## ordered Hf₀.₂₅Zr₀.₇₅S₂ [P-4m2]
DFT (r2SCAN) results
unit cell volume (12 atoms): 248.1 Å³